First-principles data

With DFT (r2SCAN), we obtain for a-Fe84B16 (remark: a learned potential made the glass) a vibrational entropy at 300 K of 3.10 k_B per atom and a zero-point energy of 46.4 meV/atom.

With r2SCAN+rVV10, we obtain for glassy 79.5ZnO-20.5In2O3 (mol%) (remark: a learned potential made the glass) a vibrational entropy at 300 K of 2.83 k_B per atom and a zero-point energy of 57.7 meV/atom.

Calculations on amorphous Al62Si28Zr10 oxide with r2SCAN+rVV10 (remark: a learned potential made the glass) yield a vibrational entropy at 300 K of 1.68 k_B per atom and a zero-point energy of 92.7 meV/atom.

With r2SCAN+rVV10, we obtain for glassy Ag13P9Te73Se5 (remark: a learned potential made the glass) a vibrational entropy at 300 K of 5.91 k_B per atom and a zero-point energy of 19.0 meV/atom.

With DFT (r2SCAN), we obtain for a-Fe63.8P15V11.2C10 (remark: a learned potential made the glass) a vibrational entropy at 300 K of 3.18 k_B per atom and a zero-point energy of 45.6 meV/atom.

Calculations on amorphous Fe74B15W11 with DFT (r2SCAN) (remark: a learned potential made the glass) yield a vibrational entropy at 300 K of 3.27 k_B per atom and a zero-point energy of 44.0 meV/atom.

With r2SCAN+rVV10, we obtain for amorphous Al82Si18 oxide (remark: a learned potential made the glass) a vibrational entropy at 300 K of 1.56 k_B per atom and a zero-point energy of 94.1 meV/atom.

With r2SCAN+rVV10, we obtain for glassy Ge50Se38Te12 (remark: a learned potential made the glass) a vibrational entropy at 300 K of 4.96 k_B per atom and a zero-point energy of 25.2 meV/atom.